First-principles data

DFT (LDA) run on ZrSi2-type TiGe₂ finished: cell volume (Z = 4) = 183.1 Å³, volume per atom = 15.26 Å³
DFT-r2SCAN run on Ti₂PtAl₃ (R3̄m, No. 166) finished: volume of the conventional unit cell (hexagonal axes, 18 atoms) = 280.4 Å³, volume per atom = 15.58 Å³